{"formula": "marrite (AgAsPbS3)", "case": "sulfur vacancy, 4e (0.28, 0.05, 0.16)", "xc": "r²SCAN with HSE06 band edges", "remark": "further charges may be stable", "Franck-Condon shift dFC for capture of an electron by a center of charge +2 [eV]": 0.49, "mean energy of the phonons coupled to electron capture by a center of charge +2 [meV]": 17, "Huang–Rhys factor S (lower bound, electron capture, q = +2)": 28.1}
{"formula": "Ir2NbTe6", "sg": "C2/m", "xc": "r²SCAN+rVV10", "electric field gradient (EFG) Vzz at niobium nuclei [×10²¹ V/m²]": -6.73, "(Vxx − Vyy)/Vzz at the Nb site": 0.80, "magnitude of the Nb quadrupole coupling constant [MHz]": 52.1, "Nb NQR frequency ν_NQR (highest line) [MHz]": 8.21}
{"formula": "Bi2GeS4", "sg": "R-3m", "case": "holes", "xc": "HSE06+SOC", "maximum PF/τ at 300 K with a Seebeck coefficient of at least 100 μV/K in magnitude [×10¹⁰ W/(m K² s)]": 32}
{"formula": "MgO3Te", "sg": "Pnma", "case": "n-type conduction", "xc": "r²SCAN+SOC", "(S²σ/τ)_max at T = 300 K [×10¹⁰ W/(m K² s)]": 19, "(S²σ/τ)_max at T = 600 K [×10¹⁰ W/(m K² s)]": 38, "(S²σ/τ)_max at T = 900 K [×10¹⁰ W/(m K² s)]": 51}